Simulation summary

According to r2SCAN, monoclinic LiN2HO6 [C2/c] has a mn* at 8° to the bc-plane normal of 4.7 mₑ, a b-axis electron effective mass of 6.6 mₑ and an electron effective mass along a direction 8° from [001] of 10 mₑ.
According to r2SCAN+U, triclinic Cu3V2F12·12H2O [P-1] has a calculated minimum direct band gap of 0.53 eV.